Calculated properties

r²SCAN+rVV10 predicts that a film of Pd₃Te₂(010) (Cmcm) on TiAl₃(001) (I4/mmm) has a work of separation of 3.35 J/m², a shortest distance across of 2.48 Å and a contact potential of 0.47 eV.

r²SCAN+rVV10 predicts that a film of PtSe₂(0001) (P-3m1) on Ba₂PbO₄(101) (I4/mmm) (remark: this method failed a lab check: work of separation) has a work of separation of 0.423 J/m².

r²SCAN+rVV10 gives a film of NbRuSb(110) (F-43m) on TaRuSb(110) (F-43m) a work of separation of 4.55 J/m², a shortest distance across of 2.65 Å and an interface dipole of -0.109 eV.

r²SCAN+rVV10 gives the Ir(111)/SnO2-terminated BaSnO₃(001) (cubic perovskite structure) interface (remark: this method failed a lab check: a work of adhesion's change between two substrates) a work of separation of 1.89 J/m², a work of adhesion (at most twice the metal's surface energy) of 1.89 J/m² and a contact angle of 110 degrees.

r²SCAN+rVV10 gives a film of LaS(100) (Fm-3m) on NiS(11-20) (R3m) a work of separation of 2.15 J/m², a shortest distance across of 2.76 Å and a contact potential of -3.66 eV.

r²SCAN+rVV10 predicts that Ia-3 Tm2O3(110) on P21/m HfS3(001) has a work of separation of 0.541 J/m², a shortest distance across of 2.95 Å and an interface dipole of 0.0445 eV.

r²SCAN+rVV10 gives I4/mmm In(001) on C2/m CuAl(11-2), fit 4 a work of separation of 1.84 J/m², a shortest distance across of 2.63 Å and a contact potential of -0.131 eV.

r²SCAN+rVV10 gives the Ni(001)/Y₂Si₂O₇(110) (thortveitite structure) interface (remark: this method failed a lab check: a work of adhesion's change between two substrates) a work of separation of 1.34 J/m², a work of adhesion (at most twice the metal's surface energy) of 1.34 J/m² and a contact angle of 123 degrees.

r²SCAN+rVV10 gives a film of Au(100) (Fm-3m) on LaTe(100) (Fm-3m) a work of separation of 1.85 J/m², a shortest distance across of 2.89 Å and a contact potential of 2.42 eV.

r²SCAN+rVV10 gives F-43m SiGe(110) on Fd-3m Ge(110) a work of separation of 2.87 J/m², a shortest distance across of 2.40 Å and an interface dipole of 0.02 eV.

r²SCAN+rVV10 gives a film of ScAl₃(100) (Pm-3m) on KN₃(112) (I4/mcm) (remark: this method failed a lab check: work of separation) a work of separation of 0.61 J/m².

r²SCAN+rVV10 predicts that a film of Al(111) (Fm-3m) on SrAg₅(0001) (P6/mmm) has a work of separation of 2.15 J/m², a shortest distance across of 2.71 Å and a contact potential of -0.00434 eV.